Calculated properties

PBEsol gives Ba2PtO4 [Cmmm] a volume of the conventional unit cell of 266.9 Å³ and a number of formula units Z of 2.